First-principles data

Compound & Space group & Method & Remark & Result \\
\hline
tetragonal ZnFeSb & P4/nmm, No. 129 & PET-OMat-S (machine-learned potential) & - & unit cell volume 100.1 Å³; number of atoms in the cell 6 \\
orthorhombic PdSn$_3$ & Cmce, No. 64 & r2SCAN+rVV10 & - & unit cell volume 722.6 Å³; number of atoms in the cell 32 \\
orthorhombic silver sesquioxide & Fdd2, No. 43 & WC & - & unit cell volume 492.3 Å³; number of formula units Z 8 \\
Hf6N & P-31c & r2SCAN & - & unit cell volume 274.1 Å³; number of atoms in the cell 14 \\
tetragonal carbon & I4/mmm, No. 139 & r2SCAN+D3(BJ)-ATM & - & unit cell volume (4 atoms) 29.22 Å³ \\
orthorhombic LiCa$_2$RhN$_2$ & Pmmm, No. 47 & r2SCAN & - & unit cell volume 97.20 Å³; number of atoms in the cell 6 \\
L10 PtMn & - & PET-OMat-S (machine-learned potential) & doubtful: it relaxed to a cell whose proportions differ from the given one's by over 8% & unit cell volume (2 atoms) 29.97 Å³ \\
orthorhombic Ca$_5$Pt$_2$Au$_2$ & Cmce, No. 64 & r2SCAN & - & unit cell volume (Z = 4) 902.9 Å³ \\
2H-aluminium nitride & - & RPBE+D3 & - & unit cell volume 42.00 Å³; number of atoms in the cell 4 \\
In3Al4P3As4 & R3m & GFN1-xTB (tight binding) & - & unit cell volume (hexagonal axes) 987.2 Å³; number of formula units Z 3 \\
BaSr3Ca8 & Cm & r2SCAN & - & unit cell volume 1152 Å³; number of atoms in the cell 24 \\
In2AlGaSe4 & C2 & PBEsol & - & unit cell volume 400.2 Å³; number of atoms in the cell 16; volume per atom 25.01 Å³ \\